Calculated properties

an optimally tuned hybrid with spin-orbit coupling run on Li2MgZnN2 (R3m) finished: theoretical energy band gap = 3.0 eV
r2SCAN shifted to the HSE06 gap run on K3DyV2O8 (P-3m1) finished: long-wavelength limit of the optical refractive index n∞ = 1.82, clamped-ion dielectric permittivity ε(∞) = 3.32, index of refraction at 589 nm = 1.86, long-wavelength birefringence = 0.072, refractive-index anisotropy at 589 nm = 0.076, Abbe number = 29
r2SCAN+rVV10 run on C24H46Cl2P2Pd (No. 2) finished: bulk modulus B0 = 13 GPa
r2SCAN run on PbPdSe2O6 (No. 15), fixed BaPdSe2O6 cell finished: mh* (harmonic average over directions) = 1.829 m0